Mg7Ga (P-6m2) by PET-MAD-S 1.6 (machine-learned potential) => volume of the unit cell (Z = 1) 172.8 Å³, volume per atom 21.60 Å³